In experiments on Nb2GaC (P63/mmc), the density is 7.73 g/cm³ (theoretical density from lattice parameters). Within r2SCAN meta-GGA, niobium gallium carbide (Nb2GaC) (R$\bar{3}$m) is found to have an energy above hull of 87 meV/atom, a cohesive energy of 6.35 eV/atom, a states at Fermi level of 0.44 per eV per atom, an unenhanced Sommerfeld coefficient of 4.16 mJ/(mol K²) and a density of 7.61 g/cm³.
Within r2SCAN meta-GGA, ordered Ba$_{0.5}$Sr$_{0.5}$Pd$_{2}$Sn (P$\bar{6}$m2) is found to have an energy above hull of 19 meV/atom, a cohesive energy of 4.08 eV/atom, a states at Fermi level of 0.56 per eV per atom, an unenhanced Sommerfeld coefficient of 5.28 mJ/(mol K²), a density of 7.38 g/cm³ and a formation energy with spin-orbit coupling of -0.728 eV/atom.
AlZn$_{7}$Sr$_{2}$ (P$\bar{4}$m2) was studied in r2SCAN meta-GGA, where its energy above hull equals 18 meV/atom, its cohesive energy equals 2.01 eV/atom, its states at Fermi level equals 0.45 per eV per atom, its unenhanced Sommerfeld coefficient equals 10.6 mJ/(mol K²) and its density equals 5.45 g/cm³.
Within r2SCAN meta-GGA, Zn$_{5}$MgLa$_{6}$ (Immm) is found to have an energy above hull of 7 meV/atom, a cohesive energy of 3.01 eV/atom, a states at Fermi level of 0.99 per eV per atom, an unenhanced Sommerfeld coefficient of 28.1 mJ/(mol K²) and a density of 6.05 g/cm³.
Within r2SCAN meta-GGA, PtPd$_{5}$Ni$_{6}$ (Immm) is found to have an energy above hull of 48 meV/atom, a cohesive energy of 4.50 eV/atom, a states at Fermi level of 1.23 per eV per atom, an unenhanced Sommerfeld coefficient of 34.7 mJ/(mol K²), a density of 11.54 g/cm³ and a formation energy with spin-orbit coupling of 0.007 eV/atom.
Within r2SCAN meta-GGA, Pt$_{4}$Pd$_{5}$Mg$_{2}$ (P$\bar{1}$) is found to have an energy above hull of 33 meV/atom, a cohesive energy of 4.64 eV/atom, a states at Fermi level of 0.97 per eV per atom, an unenhanced Sommerfeld coefficient of 25.2 mJ/(mol K²), a density of 13.51 g/cm³ and a formation energy with spin-orbit coupling of -0.393 eV/atom.
LuNiGa (Pnma) was studied in r2SCAN meta-GGA, where its energy above hull equals 0.0 meV/atom, its cohesive energy equals 4.61 eV/atom, its states at Fermi level equals 0.55 per eV per atom, its unenhanced Sommerfeld coefficient equals 3.87 mJ/(mol K²) and its density equals 10.01 g/cm³.
NbZr$_{2}$ScC$_{4}$ (P2/m) was studied in r2SCAN meta-GGA, where its energy above hull equals 24 meV/atom, its cohesive energy equals 7.39 eV/atom, its states at Fermi level equals 0.14 per eV per atom, its unenhanced Sommerfeld coefficient equals 2.64 mJ/(mol K²) and its density equals 6.17 g/cm³.
Within r2SCAN meta-GGA, ScZrCuGa (F-43m) is found to have an energy above hull of 87 meV/atom, a cohesive energy of 4.52 eV/atom, a states at Fermi level of 0.44 per eV per atom, an unenhanced Sommerfeld coefficient of 4.12 mJ/(mol K²) and a density of 6.23 g/cm³.
ZrNiCu4 (F-43m) was studied in r2SCAN meta-GGA, where its energy above hull equals 27 meV/atom, its cohesive energy equals 4.48 eV/atom, its states at Fermi level equals 0.31 per eV per atom, its unenhanced Sommerfeld coefficient equals 4.32 mJ/(mol K²) and its density equals 8.63 g/cm³.
Within r2SCAN meta-GGA, Mg3Rh2Pt (P-3m1) is found to have an energy above hull of 0.0 meV/atom, a cohesive energy of 4.26 eV/atom, a states at Fermi level of 0.38 per eV per atom, an unenhanced Sommerfeld coefficient of 5.40 mJ/(mol K²), a density of 8.80 g/cm³ and a formation energy with spin-orbit coupling of -0.633 eV/atom.
Within r2SCAN meta-GGA, Ga$_{3}$Pt$_{4}$Y$_{2}$Si (P$\bar{4}$m2) is found to have an energy above hull of 33 meV/atom, a cohesive energy of 5.48 eV/atom, a states at Fermi level of 0.29 per eV per atom, an unenhanced Sommerfeld coefficient of 6.9 mJ/(mol K²), a density of 11.04 g/cm³ and a formation energy with spin-orbit coupling of -1.048 eV/atom.